First-principles data

Formula & Space group & Case & Theory & S (600 K, doping 1e+18 cm⁻³) [μV K⁻¹] & S (600 K, doping 1e+19 cm⁻³) [μV K⁻¹] & S (600 K, doping 1e+20 cm⁻³) [μV K⁻¹] & S (600 K, doping 1e+21 cm⁻³) [μV K⁻¹] \\
\hline
Ca$_2$Sb & I4/mmm & holes & HSE06 with spin–orbit coupling & -132 & 297 & 309 & 129 \\
CaMgP2Se6 & R3 & electrons & r2SCAN with spin–orbit coupling & -661 & -462 & -264 & -78 \\